Simulation summary

HSE run on OsPaSb in #216 finished: theoretical energy gap = 0.65 eV
G0W0 with spin-orbit coupling run on ZnAl2S4 in Fd-3m finished: theoretical energy gap = 4.00 eV [measured: band gap 3.42 eV (spinel)]